Computed values

Q: What does r²SCAN with HSE06 band edges give for interstitial H in alpha-NbO2 in I41/a (in the growth that favours it most) (remark: further charges may be stable; The perfect crystal gains by a distortion that a defect or a carrier set off in another calculation, so it is probably unstable at 0 K, and these numbers are for the undistorted form)?
A: The defect formation energy at the valence band maximum (q = +1) is 0.55 eV and the defect formation energy at the valence band maximum (q = -1) is 3.02 eV.

Q: What does r²SCAN+rVV10 with HSE06 band edges give for Zr on the Sc site (Zr(Sc)) in cadmium scandium selenide (CdSc2Se4) in Fd-3m (growth conditions most conducive to defect formation)?
A: The defect formation energy at the valence band maximum (q = +1) is -1.12 eV and the defect formation energy at the valence band maximum (q = 0) is 0.23 eV.

Q: What does r²SCAN+rVV10 with HSE06 band edges give for N on the O site (N(O)) in Bi6TeO12 in R-3 (Wyckoff position 18f (0.04, 0.17, 0.88), at the chemical potential limit most favorable to the defect)?
A: The defect formation energy at the valence band maximum (q = +1) is 2.99 eV, the defect formation energy at the valence band maximum (q = 0) is 3.73 eV and the defect formation energy at the valence band maximum (q = -1) is 4.92 eV.

Task: estimate the r²SCAN+rVV10 with HSE06 band edges result for a missing N atom (v(N)) in Zn(N3)2 in P2_1/c (position 4e, fractional coordinates 0.41, 0.57, 0.82, with the crystal's decomposition phases as atomic reservoirs).
Answer: defect formation energy at the valence band maximum (q = +1) -2.99 eV, defect formation energy at the valence band maximum (q = 0) 0.30 eV and defect formation energy at the valence band maximum (q = -1) 4.07 eV

Q: What does r²SCAN with HSE06 band edges give for Nd on La's site in La2Ti2SiO9 in C2/m (site 4i at 0.11 0 0.69, in the growth that favours it most)?
A: The defect formation energy at the valence band maximum (q = 0) is 0.05 eV.

Q: What does r²SCAN with HSE06 band edges give for Cl on a lattice site (Cl(Ge)) in Ge (growth conditions most conducive to defect formation) (remark: further charges may be stable)?
A: The defect formation energy at the valence band maximum (q = +2) is 3.33 eV and the defect formation energy at the valence band maximum (q = +1) is 3.27 eV.

Q: What does r²SCAN with HSE06 band edges give for S vacancy in zinc-blende BeS in F-43m (in the growth that favours it most)?
A: The defect formation energy at the valence band maximum (q = +2) is -1.48 eV, the defect formation energy at the valence band maximum (q = +1) is 0.63 eV, the defect formation energy at the valence band maximum (q = 0) is 2.95 eV, the defect formation energy at the valence band maximum (q = -1) is 7.40 eV and the defect formation energy at the valence band maximum (q = -2) is 12.04 eV.

Q: What does r²SCAN with HSE06 band edges give for N on O's site in Ba3Al(BO3)3 in R-3 (site 18f at 0.03 0.89 0.13, in the growth that favours it most)?
A: The defect formation energy at the valence band maximum (q = +1) is 1.82 eV, the defect formation energy at the valence band maximum (q = 0) is 2.38 eV and the defect formation energy at the valence band maximum (q = -1) is 5.09 eV.

Q: What does r²SCAN+rVV10 with HSE06 band edges give for S on Te's site in Ba3SnTeS4 in Cmcm (in the growth that favours it most)?
A: The defect formation energy at the valence band maximum (q = 0) is 0.31 eV and the defect formation energy at the valence band maximum (q = -1) is 3.29 eV.

Task: estimate the r²SCAN with HSE06 band edges result for a H interstitial defect (H(i)) in zinc beryllium selenide (Zn3BeSe4) in I-42m (growth conditions most conducive to defect formation).
Answer: defect formation energy at the valence band maximum (q = +1) 0.90 eV and defect formation energy at the valence band maximum (q = -1) 3.92 eV

Q: What does r²SCAN with HSE06 band edges give for the Mg self-interstitial (Mg(i)) in bismuth magnesium oxide (Bi2Mg4O9) in P-3c1 (reservoirs: phases into which the host would decompose) (remark: further charges may be stable)?
A: The defect formation energy at the valence band maximum (q = +2) is -2.34 eV.

Q: What does r²SCAN with HSE06 band edges give for interstitial Cu in LiAuF4 in C2/c (in the growth that favours it most)?
A: The defect formation energy at the valence band maximum (q = +2) is -1.51 eV, the defect formation energy at the valence band maximum (q = 0) is 2.46 eV and the defect formation energy at the valence band maximum (q = -1) is 5.69 eV.